LuLa3O6 (space group P3m1, No. 156), at 20 GPa | r2SCAN | volume: 14 A^3/atom
NbGaMnO6 (space group P42nm, No. 102) | r2SCAN+U | Nb 4d orbital occupancy per atom: 2.4 | occupied Nb 4d band center relative to the valence band maximum: -4.19 eV | O 2p orbital occupancy per atom: 4.9 | occupied O 2p band center relative to the valence band maximum: -2.92 eV
C14H13AgClN5O4 (space group P21/m) | r2SCAN+rVV10 | Ag 4d orbital occupancy per atom: 9.8 | occupied Ag 4d band center relative to the valence band maximum: -2.09 eV | C 2p orbital occupancy per atom: 2.7 | occupied C 2p band center relative to the valence band maximum: -5.39 eV | O 2p orbital occupancy per atom: 4.7 | occupied O 2p band center relative to the valence band maximum: -3.83 eV
PtLa3O7 (space group Cmcm, No. 63) | r2SCAN | magnetic moment: 0.1 μB per atom
AuPd3Zr4 (space group Pm, No. 6) | r2SCAN | formation enthalpy: -0.6 eV per atom
GaTiY (space group P4/nmm, No. 129) | r2SCAN | magnetic moment: 0.7 μB per atom
CsClF2 (space group R-3m, No. 166) | r2SCAN | magnetic moment: 0.0 μB per atom
GaSrAsO (space group P63mc, No. 186), at 600 K | r2SCAN | median phonon group velocity (heat-carrying modes, minimum-κ direction): 1.7 km/s | median lifetime of phonons carrying heat along the worst-conducting direction: 8.2 ps
AlAuSe2 (space group P21/m, No. 11) | r2SCAN+rVV10 | absorptive part ε_2 of the interband dielectric function averaged from 800 to 2500 nm: 12
La3CaO4Se3 (space group Amm2, No. 38) | r2SCAN | plasma energy: 3.06 eV | square root of the mean-square Fermi velocity: 7.02 ×10⁵ m/s | λ × ρ_0: 41.1 ×10⁻¹⁶ Ω m² | lowest plasma frequency ω_p: 0.19 eV | largest principal value of ω_p: 5.15 eV | ρ × λ (best axis): 15.8 ×10⁻¹⁶ Ω m²
Cu3Au-type PtNi3 | r2SCAN | energy difference ΔE = E(AFM) − E(FM) with both states in the same structure: 84.9 meV per magnetic atom | shift in FM stabilisation energy relative to antiparallel order for each 1% of volume expansion: 1.19 meV per magnetic atom | volume change on going from antiparallel to parallel spin order: 0.53 % | ratio of local moment magnitudes in the ferromagnetic state to those in the antiferromagnetic state: 1.56
Sn2Ru2SrB (space group P4/mmm, No. 123) | r2SCAN | absorptive part ε_2 of the interband dielectric function averaged from 800 to 2500 nm: 18